Calculations on Ba$_2$Te$_3$ [P-1] with r2SCAN+SOC (remark: The undoped crystal's own electrons and holes change the coefficient by 10 μV/K or more up to 10¹⁸ per cm³ at 900 K, and the second set's often at heavier doping and lower temperature too. Those values hang on the gap, and on giving electrons and holes the same relaxation time. r2SCAN usually makes a gap too narrow. HSE06 gives these bands a gap of 1.41 eV) yield an undoped electrical conductivity over relaxation time along the best-conducting direction at 600 K of 0.0016 ×10¹⁸ per Ω m s, an undoped electrical conductivity over relaxation time along the best-conducting direction at 900 K of 0.090 ×10¹⁸ per Ω m s, an electrical conductivity divided by relaxation time (undoped, second-best conducting axis, 600 K) of 0.00028 ×10¹⁸ per Ω m s, an electrical conductivity divided by relaxation time (undoped, second-best conducting axis, 900 K) of 0.013 ×10¹⁸ per Ω m s, a smallest eigenvalue of the σ/τ tensor at zero doping and 600 K of 0.00012 ×10¹⁸ per Ω m s and a smallest eigenvalue of the σ/τ tensor at zero doping and 900 K of 0.0070 ×10¹⁸ per Ω m s.